DFT results

| Crystal | Symmetry | Theory | Result |
|---|---|---|---|
| ordered InP<sub>0.5</sub>As<sub>0.5</sub> | Ima2, #46 | GFN1-xTB (tight binding) | unit cell volume 871.7 Å³; number of atoms in the cell 32 |
| GaB<sub>2</sub>N<sub>3</sub> | Amm2, #38 | rev-vdW-DF2 | unit cell volume (Z = 4) 248.1 Å³ |
| Na<sub>2</sub>Zn<sub>4</sub>W<sub>4</sub>SiO<sub>16</sub>F<sub>6</sub> | P-1, #2 | r2SCANh | conventional cell volume 750.4 Å³; number of formula units Z 2; volume per atom 11.37 Å³ |
| MgZn<sub>2</sub>SSe<sub>2</sub> | Imm2, #44 | r2SCAN meta-GGA | volume of the conventional unit cell 272.8 Å³; number of formula units Z 2 |
| Pd<sub>3</sub>B | Pnma, #62 | r2SCAN meta-GGA | unit cell volume 203.4 Å³; number of formula units Z 4 |
| ScYN2 | P4/nmm | SevenNet-0 (machine-learned potential) | unit cell volume (Z = 2) 106.2 Å³; volume per atom 13.27 Å³ |
| CuIn4 | Ccce | PET-MAD-S 1.6 (machine-learned potential) | unit cell volume 463.7 Å³; number of atoms in the cell 20 |
| Ga<sub>3</sub>SbS<sub>4</sub> | I4/mmm, #139 | r2SCAN meta-GGA | unit cell volume (Z = 2) 316.0 Å³ |
| NaOH | P4/nmm | PBE+D3(BJ) | unit-cell volume 62.20 Å³; number of atoms in the cell 6 |
| titania (TiO<sub>2</sub>) | Pna2<sub>1</sub>, #33 | Buckingham (force field) | unit cell volume 306.0 Å³; number of atoms in the cell 12 |
| Ti<sub>2</sub>Ni<sub>12</sub>AlGa | I4/mmm, #139 | PET-OMat-S (machine-learned potential) | volume of the unit cell 367.2 Å³; number of formula units Z 2 |
| W<sub>3</sub>VS<sub>2</sub>Se<sub>6</sub> | Pm, #6 | PBE+D3(BJ) | unit cell volume 228.8 Å³; number of formula units Z 1; volume per atom 19.07 Å³ |